Computed values

formula  symmetry  theory  result
Hf3Sb  I-4  DFT-r2SCAN  unit-cell volume (Z = 8) 710.7 Å³
Fe2NiGaN  P4/mmm  DFT-PBE  unit cell volume 54.66 Å³; number of formula units Z 1
AgAu8  I4/mmm  PET-OMAD-S (machine-learned potential)  cell volume 304.2 Å³; number of atoms in the cell 18; volume per atom 16.90 Å³
Cs4SSe  R-3m  DFT-r2SCAN  unit-cell volume (hexagonal axes) 861.9 Å³; number of atoms in the cell 18
chalcopyrite GeP2Zn  -  SevenNet-l3i5 (machine-learned potential)  unit-cell volume (16 atoms) 328.4 Å³
Al3PdSc2  P63/mmc  DFT-r2SCAN  unit cell volume (12 atoms) 209.3 Å³
AgCuTi2  P4mm  DFT-r2SCAN  volume of the conventional unit cell 61.88 Å³; number of formula units Z 1
CuTe8Ti4  P3m1  DFT-r2SCAN  volume of the unit cell (Z = 1) 352.0 Å³
CsRb3Se2  P-4m2  Hartree-Fock  unit-cell volume 303.5 Å³; number of formula units Z 1
NaP2S6Sm  P21/c  DFT-PBEsol  volume of the unit cell 859.2 Å³; number of formula units Z 4; volume per atom 21.48 Å³
AlHfMo  Amm2  DFT-r2SCAN  volume of the unit cell (Z = 8) 419.3 Å³
HfSe4Sn  C2/m  PBE+D3(BJ)  unit cell volume (Z = 2) 301.5 Å³